Simulation summary

## Ta2FeSe4 in C2/m
r²SCAN results
C46: -0.4 GPa

## SrCuScTe3 in Cmcm
r²SCAN+rVV10 results
C44: 7.1 GPa
C55: 27.4 GPa
C66: 37.4 GPa

## chalcopyrite Ga0.5Al0.5N
r²SCAN results
C11: 296 GPa
C12: 157 GPa
C13: 157 GPa
C33: 297 GPa
C44: 177 GPa
C66: 176 GPa

## Ru2Sc3 in I4/mmm
r²SCAN results
C11: 232 GPa
C12: 60.7 GPa
C13: 63.9 GPa
C33: 123 GPa
C44: 40.9 GPa
C66: 39.8 GPa